Q: What does r²SCAN give for Ga3Mg5La in Cmcm?
A: The ΔE_hull is 93 meV atom⁻¹, the crystal binding energy relative to isolated atoms is 2.59 eV atom⁻¹, the D(E_F) is 0.36 per eV per atom, the γ_bare is 7.65 mJ/(mol K²) and the ρ_calc is 3.84 g/cm³.

Q: What does r²SCAN give for Ca2PdAs in P21/m?
A: The ΔE_hull is 136 meV atom⁻¹, the crystal binding energy relative to isolated atoms is 3.78 eV atom⁻¹, the D(E_F) is 0.58 per eV per atom, the γ_bare is 5.48 mJ/(mol K²) and the ρ_calc is 4.53 g/cm³.

Q: What does r²SCAN give for InLa4Ge2 in I-42d?
A: The ΔE_hull is 72 meV atom⁻¹, the crystal binding energy relative to isolated atoms is 4.47 eV atom⁻¹, the D(E_F) is 0.99 per eV per atom, the γ_bare is 16.31 mJ/(mol K²) and the ρ_calc is 6.28 g/cm³.

Task: estimate the r²SCAN result for Cu3AgSe3 in R-3.
Answer: ΔE_hull 36 meV atom⁻¹, crystal binding energy relative to isolated atoms 3.31 eV atom⁻¹, D(E_F) 0.65 per eV per atom, γ_bare 10.71 mJ/(mol K²) and ρ_calc 6.66 g/cm³

Q: What does r²SCAN give for ScHfS3 in P-6c2?
A: The ΔE_hull is 75 meV atom⁻¹, the crystal binding energy relative to isolated atoms is 5.77 eV atom⁻¹, the D(E_F) is 0.21 per eV per atom, the γ_bare is 2.50 mJ/(mol K²), the ρ_calc is 4.95 g/cm³ and the energy of formation including the spin-orbit interaction is -1.915 eV atom⁻¹.

Task: estimate the r²SCAN result for MnLaPN in P4/nmm.
Answer: ΔE_hull 20 meV atom⁻¹, crystal binding energy relative to isolated atoms 5.07 eV atom⁻¹, D(E_F) 0.12 per eV per atom, γ_bare 1.16 mJ/(mol K²) and ρ_calc 6.62 g/cm³

Q: What does r²SCAN give for Ti3N in R-3c?
A: The ΔE_hull is 27 meV atom⁻¹, the crystal binding energy relative to isolated atoms is 5.78 eV atom⁻¹, the D(E_F) is 0.75 per eV per atom, the γ_bare is 7.08 mJ/(mol K²) and the ρ_calc is 4.75 g/cm³.

Q: What does r²SCAN give for Ca2AgSi3 in Fmmm?
A: The ΔE_hull is 0.0 meV atom⁻¹, the crystal binding energy relative to isolated atoms is 4.02 eV atom⁻¹, the D(E_F) is 0.13 per eV per atom, the γ_bare is 1.80 mJ/(mol K²) and the ρ_calc is 3.51 g/cm³.

Q: What does r²SCAN give for BaAg2Zn2 in I4/mmm?
A: The ΔE_hull is 46 meV atom⁻¹, the crystal binding energy relative to isolated atoms is 2.35 eV atom⁻¹, the D(E_F) is 0.42 per eV per atom, the γ_bare is 4.90 mJ/(mol K²) and the ρ_calc is 6.94 g/cm³.

Q: What does r2SCAN+rVV10 give for La2N in P-3m1?
A: The ΔE_hull is 45 meV atom⁻¹, the crystal binding energy relative to isolated atoms is 5.45 eV atom⁻¹, the D(E_F) is 0.80 per eV per atom, the γ_bare is 5.64 mJ/(mol K²) and the ρ_calc is 6.23 g/cm³.

Task: estimate the r²SCAN result for Pd2Sc5 in Cccm.
Answer: ΔE_hull 40 meV atom⁻¹, crystal binding energy relative to isolated atoms 4.58 eV atom⁻¹, D(E_F) 0.79 per eV per atom, γ_bare 13.02 mJ/(mol K²) and ρ_calc 4.99 g/cm³

Q: What does r²SCAN give for WCrFe in Imma?
A: The ΔE_hull is 231 meV atom⁻¹, the crystal binding energy relative to isolated atoms is 5.14 eV atom⁻¹, the D(E_F) is 0.86 per eV per atom, the γ_bare is 6.06 mJ/(mol K²), the ρ_calc is 12.69 g/cm³ and the energy of formation including the spin-orbit interaction is 0.237 eV atom⁻¹.

Task: estimate the r²SCAN result for RhRu2 in Cmcm.
Answer: ΔE_hull 7 meV atom⁻¹, crystal binding energy relative to isolated atoms 6.01 eV atom⁻¹, D(E_F) 0.83 per eV per atom, γ_bare 5.85 mJ/(mol K²) and ρ_calc 12.45 g/cm³

Q: What does r²SCAN give for Ce5Cm3N8 in R-3m?
A: The ΔE_hull is 5 meV atom⁻¹, the crystal binding energy relative to isolated atoms is 5.99 eV atom⁻¹, the D(E_F) is 0.74 per eV per atom, the γ_bare is 2.10 ×10⁻⁴ k_B/K per atom, the ρ_calc is 9.93 g/cm³ and the total magnetization is 0.00 μB per formula unit.

Q: What does r²SCAN give for Ga4Ag2Sc3 in C2/m?
A: The ΔE_hull is 4 meV atom⁻¹, the crystal binding energy relative to isolated atoms is 3.77 eV atom⁻¹, the D(E_F) is 0.54 per eV per atom, the γ_bare is 11.34 mJ/(mol K²) and the ρ_calc is 6.38 g/cm³.

Task: estimate the r²SCAN result for Bi4ZnPd15 in P4/mmm.
Answer: ΔE_hull 10 meV atom⁻¹, crystal binding energy relative to isolated atoms 3.86 eV atom⁻¹, D(E_F) 0.44 per eV per atom, γ_bare 20.6 mJ/(mol K²), ρ_calc 12.42 g/cm³ and energy of formation including the spin-orbit interaction -0.213 eV atom⁻¹

Task: estimate the r²SCAN result for Ga5PdNiSr in Imm2.
Answer: ΔE_hull 49 meV atom⁻¹, crystal binding energy relative to isolated atoms 3.60 eV atom⁻¹, D(E_F) 0.25 per eV per atom, γ_bare 4.72 mJ/(mol K²) and ρ_calc 6.93 g/cm³

Task: estimate the r²SCAN result for GaIr4Nb5 in P4/mmm.
Answer: ΔE_hull 39 meV atom⁻¹, crystal binding energy relative to isolated atoms 6.89 eV atom⁻¹, D(E_F) 0.77 per eV per atom, γ_bare 18.0 mJ/(mol K²), ρ_calc 13.57 g/cm³ and energy of formation including the spin-orbit interaction -0.542 eV atom⁻¹

Task: estimate the r²SCAN result for CuSr2H6 in I4/mmm.
Answer: ΔE_hull 40 meV atom⁻¹, crystal binding energy relative to isolated atoms 2.81 eV atom⁻¹, D(E_F) 0.12 per eV per atom, γ_bare 2.52 mJ/(mol K²) and ρ_calc 4.04 g/cm³

Q: What does r²SCAN give for NbHfSb in I4/mmm?
A: The ΔE_hull is 0.0 meV atom⁻¹, the crystal binding energy relative to isolated atoms is 5.60 eV atom⁻¹, the D(E_F) is 0.51 per eV per atom, the γ_bare is 3.60 mJ/(mol K²), the ρ_calc is 10.42 g/cm³ and the energy of formation including the spin-orbit interaction is -0.490 eV atom⁻¹.

Task: estimate the r²SCAN result for YbAuZn in Pnma.
Answer: ΔE_hull 0.0 meV atom⁻¹, crystal binding energy relative to isolated atoms 3.03 eV atom⁻¹, D(E_F) 0.77 per eV per atom, γ_bare 5.49 mJ/(mol K²), ρ_calc 11.84 g/cm³ and energy of formation including the spin-orbit interaction -0.759 eV atom⁻¹

Q: What does r²SCAN give for Ir2ZrCa in P4/mmm?
A: The ΔE_hull is 11 meV atom⁻¹, the crystal binding energy relative to isolated atoms is 6.22 eV atom⁻¹, the D(E_F) is 0.31 per eV per atom, the γ_bare is 2.92 mJ/(mol K²), the ρ_calc is 11.37 g/cm³ and the energy of formation including the spin-orbit interaction is -0.693 eV atom⁻¹.

Task: estimate the r2SCAN+rVV10 result for NbTe3 in P21/m.
Answer: ΔE_hull 57 meV atom⁻¹, crystal binding energy relative to isolated atoms 3.96 eV atom⁻¹, D(E_F) 0.35 per eV per atom, γ_bare 3.32 mJ/(mol K²), ρ_calc 7.22 g/cm³ and energy of formation including the spin-orbit interaction -0.385 eV atom⁻¹

Task: estimate the r²SCAN result for ScTi5N4 in C2/m.
Answer: ΔE_hull 67 meV atom⁻¹, crystal binding energy relative to isolated atoms 6.30 eV atom⁻¹, D(E_F) 0.40 per eV per atom, γ_bare 9.4 mJ/(mol K²) and ρ_calc 4.85 g/cm³

Q: What does r²SCAN give for Rh2NiNb in P4/mmm?
A: The ΔE_hull is 2 meV atom⁻¹, the crystal binding energy relative to isolated atoms is 5.97 eV atom⁻¹, the D(E_F) is 0.40 per eV per atom, the γ_bare is 3.80 mJ/(mol K²) and the ρ_calc is 10.79 g/cm³.

Task: estimate the r²SCAN result for BiGa2La8 in C2/m.
Answer: ΔE_hull 67 meV atom⁻¹, crystal binding energy relative to isolated atoms 4.04 eV atom⁻¹, D(E_F) 0.97 per eV per atom, γ_bare 25.2 mJ/(mol K²), ρ_calc 6.98 g/cm³ and energy of formation including the spin-orbit interaction -0.452 eV atom⁻¹

Q: What does r²SCAN give for GaInCaSr in F-43m?
A: The ΔE_hull is 80 meV atom⁻¹, the crystal binding energy relative to isolated atoms is 2.75 eV atom⁻¹, the D(E_F) is 0.47 per eV per atom, the γ_bare is 4.44 mJ/(mol K²) and the ρ_calc is 4.48 g/cm³.

Task: estimate the r²SCAN result for Zn7Ti in Fm-3m.
Answer: ΔE_hull 71 meV atom⁻¹, crystal binding energy relative to isolated atoms 1.93 eV atom⁻¹, D(E_F) 0.55 per eV per atom, γ_bare 10.40 mJ/(mol K²) and ρ_calc 7.17 g/cm³

Q: What does r²SCAN give for Al2Zn2Ag5 in P-1?
A: The ΔE_hull is 44 meV atom⁻¹, the crystal binding energy relative to isolated atoms is 2.73 eV atom⁻¹, the D(E_F) is 0.24 per eV per atom, the γ_bare is 5.13 mJ/(mol K²) and the ρ_calc is 8.16 g/cm³.

Task: estimate the r²SCAN result for Co2Zr5 in C2/c.
Answer: ΔE_hull 54 meV atom⁻¹, crystal binding energy relative to isolated atoms 5.54 eV atom⁻¹, D(E_F) 0.78 per eV per atom, γ_bare 12.88 mJ/(mol K²) and ρ_calc 6.90 g/cm³

Q: What does r²SCAN give for GaZnNi2Sc4 in R-3m?
A: The ΔE_hull is 44 meV atom⁻¹, the crystal binding energy relative to isolated atoms is 4.20 eV atom⁻¹, the D(E_F) is 0.63 per eV per atom, the γ_bare is 11.84 mJ/(mol K²) and the ρ_calc is 5.25 g/cm³.

Task: estimate the r²SCAN result for Ga6NbTi in P4/mmm.
Answer: ΔE_hull 0.0 meV atom⁻¹, crystal binding energy relative to isolated atoms 3.90 eV atom⁻¹, D(E_F) 0.20 per eV per atom, γ_bare 3.84 mJ/(mol K²) and ρ_calc 7.46 g/cm³